Q: What does PBEsol give for KOsF6 (R-3m)?
A: The magnetic moment per atom is 0.4 μB per atom.

Task: estimate the r2SCAN result for Sn2O9P2 (C2/m, No. 12).
Answer: magnetic moment per atom 0.0 μB per atom

Task: estimate the r2SCAN+rVV10 result for Eu2W3O12 (europium(III) tungstate) (C2/c, No. 15).
Answer: magnetic moment per atom 0.7 μB per atom

Q: What does r2SCAN give for Y2Sr3Si3 (P4/mbm, No. 127) (remark: the magnetic order is undecided)?
A: The magnetic moment per atom is 0.0 μB per atom.

Q: What does r2SCAN give for SrO2 (strontium peroxide) (Immm, No. 71)?
A: The magnetic moment per atom is 0.0 μB per atom.

Q: What does r2SCAN+U give for NiLi4Si2O7 (P1, No. 1)?
A: The magnetic moment per atom is 0.0 μB per atom.

Task: estimate the r2SCAN result for Y12Co6Au (Im-3).
Answer: magnetic moment per atom 0.0 μB per atom

Task: estimate the rev-vdW-DF2 result for TaF3 (tantalum trifluoride) (Immm, No. 71).
Answer: magnetic moment per atom 0.0 μB per atom

Task: estimate the PBEsol result for MnFe3Co2Ni4 (Pmm2) (remark: doubtful).
Answer: magnetic moment per atom 1.0 μB per atom

Q: What does r2SCAN+U give for HTT NiLa2O4?
A: The magnetic moment per atom is 0.0 μB per atom.

Q: What does r2SCAN+U give for TlNpO(PO4) (C2/c)?
A: The magnetic moment per atom is 0.4 μB per atom.

Q: What does r2SCAN+U give for Ruddlesden-Popper MnSr2O4?
A: The magnetic moment per atom is 0.0 μB per atom.

Q: What does r2SCAN give for PrTl3 (Pm-3m) (remark: 4f moments left out)?
A: The magnetic moment per atom is 0.0 μB per atom.

Task: estimate the r2SCAN result for Na4RhPu3S8 (R-3m).
Answer: magnetic moment per atom 0.9 μB per atom

Q: What does r2SCAN give for Gd3Sb5O12 (I-43m, No. 217)?
A: The magnetic moment per atom is 0.3 μB per atom.

Task: estimate the PBEsol result for NiPtCo2 (Amm2, No. 38) (-4.5% biaxial strain in the (100) plane, other dimensions held).
Answer: magnetic moment per atom 1.1 μB per atom

Task: estimate the r2SCAN result for IrCuSi2 (P21/m).
Answer: magnetic moment per atom 0.0 μB per atom

Task: estimate the r2SCANh result for Ni5Pr (P6/mmm, No. 191) (remark: 4f moments left out).
Answer: magnetic moment per atom 0.4 μB per atom

Task: estimate the r2SCAN result for YCa2 (P-3m1, No. 164).
Answer: magnetic moment per atom 0.0 μB per atom

Task: estimate the r2SCAN+U result for monoclinic LiMnO2 (C2/m).
Answer: magnetic moment per atom 0.0 μB per atom

Q: What does r2SCAN give for Ga8Sr3 (Immm, No. 71)?
A: The magnetic moment per atom is 0.0 μB per atom.

Q: What does r2SCAN+rVV10 give for PtO4 (C2/m, No. 12)?
A: The magnetic moment per atom is 0.0 μB per atom.

Q: What does r2SCAN give for Ga2CuSi2 (P-4m2, No. 115)?
A: The magnetic moment per atom is 0.0 μB per atom.

Task: estimate the r2SCAN+rVV10 result for NiRe2O8 (nickel perrhenate) (P-3m1, No. 164) (+1% biaxial strain in the (0001) plane).
Answer: magnetic moment per atom 0.2 μB per atom